DFT results

SrY2ZnO5 (space group Pna21); r2SCAN meta-GGA; density 5.65 g/cc; energy above the lowest-energy combination of other phases 34 meV atom⁻¹; E_coh per atom 6.01 eV/atom